{"compound": "amorphous ZrO₂", "system": "substitutional cerium on the zirconium site", "method": "HSE06", "remark": "this method failed its lab check; a learned potential made the glass", "site-to-site spread (1σ) of the (0/-1) transition level above the valence band maximum [eV]": 0.25}